Computed values

1. Zr4BN2 in C2/m, #12: r²SCAN logarithmic average phonon frequency ω_log in r2SCAN 30.6 meV, defect-free London length λ_L 72 nm, ξ_0 (clean limit, r2SCAN) 508 nm, relative width of the superconducting gap distribution on the Fermi surface (r2SCAN functional) 74 %, λ⟨ω²⟩ (r2SCAN) 698 meV²